Calculated properties

When NaAuH3 in P-1 is calculated with r2SCAN+rVV10, the E above hull is 38 meV per atom, the E_coh per atom is 2.52 eV per atom, the density ρ is 5.65 g/cc and the energy of formation including the spin-orbit interaction is -0.127 eV per atom.
We ran r2SCAN+D3(BJ) on C6H6Se4 in P21 (at 0.5 GPa) (remark: doubtful) and found that its hole conductivity effective mass (directional harmonic mean) is 1.667 m₀.
We ran DFT (r2SCAN) on InMnCu2Se4 in I-42m, No. 121 and found that its calculated band gap E_g is 0.00 eV.
When Mn2LiP5O16 in Pc, No. 7 is calculated with r2SCAN+U, the B_0 is 52 GPa.